DFT results

According to r2SCAN+rVV10 with HSE06 band edges, Fm-3m MgO(100) on Pca21 PtGeSe(010) has a valence band offset E_v(MgO) − E_v(PtGeSe) of -0.772 eV and a conduction band offset E_c(MgO) − E_c(PtGeSe) of 5.02 eV.
At the r2SCAN+rVV10 with HSE06 band edges level, I-42d AgGaTe2(101) on I41/amd YVO4(100) shows a valence band offset E_v(AgGaTe2) − E_v(YVO4) of 3.85 eV and a conduction band offset E_c(AgGaTe2) − E_c(YVO4) of 0.45 eV.
According to r2SCAN+rVV10 with HSE06 band edges, a Ge(100)/K3P(0001) heterostructure has a valence band offset E_v(Ge) − E_v(K3P) of 0.744 eV and a conduction band offset E_c(Ge) − E_c(K3P) of 0.542 eV.
According to r2SCAN+rVV10 with HSE06 band edges, a Ba2ZrS4(001)/InSe(0001) (P63/mmc) heterostructure has a valence band offset E_v(Ba2ZrS4) − E_v(InSe) of 0.58 eV and a conduction band offset E_c(Ba2ZrS4) − E_c(InSe) of 0.82 eV.
According to r2SCAN+rVV10 with HSE06 band edges, an AlInN2(100) [wurtzite (11-20)]/La2Si2O7(001) heterostructure has a valence band offset E_v(AlInN2) − E_v(La2Si2O7) of 1.78 eV and a conduction band offset E_c(AlInN2) − E_c(La2Si2O7) of -2.66 eV.
At the r2SCAN+rVV10 with HSE06 band edges level, a MgI2(0001)/ThS2(001) heterostructure shows a valence band offset E_v(MgI2) − E_v(ThS2) of -1.89 eV and a conduction band offset E_c(MgI2) − E_c(ThS2) of 0.599 eV.
At the r2SCAN+rVV10 with HSE06 band edges level, I-42d AgInSe2(110) on I-42d CuAlTe2(110) (remark: not checked against measurements) shows a valence band offset E_v(AgInSe2) − E_v(CuAlTe2) of -0.48 eV and a conduction band offset E_c(AgInSe2) − E_c(CuAlTe2) of -1.71 eV.
According to r2SCAN+rVV10, an AlP(110)/CuAlS2(110) heterostructure, coincidence cell 2 (remark: not checked against measurements) has a valence band offset E_v(AlP) − E_v(CuAlS2) of -0.18 eV and a conduction band offset E_c(AlP) − E_c(CuAlS2) of -0.54 eV.
At the r2SCAN+rVV10 with HSE06 band edges level, a BaWO4(101)/CuBS2(101) heterostructure shows a valence band offset E_v(BaWO4) − E_v(CuBS2) of -2.77 eV and a conduction band offset E_c(BaWO4) − E_c(CuBS2) of 0.712 eV.
According to r2SCAN+rVV10 with HSE06 band edges, a HfSe3(001)/Si(110) heterostructure has a valence band offset E_v(HfSe3) − E_v(Si) of -0.22 eV and a conduction band offset E_c(HfSe3) − E_c(Si) of -0.51 eV.
According to r2SCAN+rVV10 with HSE06 band edges, P-3m1 La2O3(0001) on F-43m AlP(110), fit 3 has a valence band offset E_v(La2O3) − E_v(AlP) of -1.90 eV and a conduction band offset E_c(La2O3) − E_c(AlP) of 1.10 eV.
According to r2SCAN+rVV10 with HSE06 band edges, a CeO2(111)/hexagonal GaN(0001)A heterostructure has a valence band offset E_v(CeO2) − E_v(GaN) of -0.745 eV and a conduction band offset E_c(CeO2) − E_c(GaN) of -0.467 eV.